Simulation summary

At the r2SCAN+rVV10 level, orthorhombic SSeTeY (Cmcm) shows a unit cell volume of 387.8 Å³ and a number of atoms in the cell of 16.

According to DFT-r2SCAN, hexagonal Cs2H3LiO3 (P-62m) has a volume of the conventional unit cell of 156.1 Å³ and a number of atoms in the cell of 9.

According to rVV10, rhombohedral AlBi3Se6 (R3m) has a unit cell volume (hexagonal axes, 30 atoms) of 838.7 Å³.

According to r2SCAN+rVV10, Ca2BrCl3 (Pmn21) has a cell volume V of 280.6 Å³ and a number of atoms in the cell of 12.